Task: estimate the mBJ result for Zn_Al (site 2 of 2) in monoclinic AlKS2 in C2 (site fraction 1/8).
Answer: total magnetic moment per cell 1 μ_B and maximum local spin moment 0.339 μ_B

Q: What does r2SCAN give for Pt substituting for Ni in Pd7Ni in Fm-3m (1 in 4) (remark: doubtful)?
A: The total magnetic moment per cell is 13.9 μ_B.

Task: estimate the LDA result for H_O (2-fold site) in palmierite-type Nb2Ba3O8 in R-3m (site fraction 1/16).
Answer: total magnetic moment per cell 1 μ_B and maximum local spin moment 0.386 μ_B

Q: What does r2SCAN give for Pt substituting for Ni in NbNi3Se4 in P-43m (1 in 12) (remark: doubtful: the moment doesn't fit the electron count, so bands are partly filled on this k-mesh)?
A: The total magnetic moment per cell is 11.64 μ_B and the maximum local spin moment is 0.821 μ_B.